{"formula": "In2Te3 (indium(III) telluride)", "sg": "I41md", "case": "I substitutional on Te, 4a site (0, 0, 0.61), most favorable growth conditions for the defect", "xc": "r²SCAN+rVV10 with HSE06 band edges", "formation energy E_f of the defect with charge +1 for a Fermi level at the top of the valence band [eV]": 0.42, "formation energy E_f of the defect with charge -1 for a Fermi level at the top of the valence band [eV]": 2.65}
{"formula": "BaAuIn", "sg": "P-6m2", "case": "fixed BaPdIn cell", "xc": "DFT (LDA)", "frequency of the lowest Γ-point optical mode (negative values denote imaginary frequencies) [1/cm]": 59.51}
{"formula": "Sr3In2", "sg": "C2/c", "xc": "DFT-r2SCAN", "mean Bader charge on strontium atoms [e]": 1.23, "mean Bader charge on indium atoms [e]": -1.85}
{"formula": "Zn2SeS", "sg": "P-4m2", "xc": "DFT-r2SCAN", "Zn 3d PDOS per atom integrated over occupied states": 10, "DOS-weighted average of E − E_VBM over occupied Zn 3d states [eV]": -6.33, "Se 4p PDOS per atom integrated over occupied states": 5.2, "DOS-weighted average of E − E_VBM over occupied Se 4p states [eV]": -2.36, "S 3p PDOS per atom integrated over occupied states": 5.2, "DOS-weighted average of E − E_VBM over occupied S 3p states [eV]": -2.84}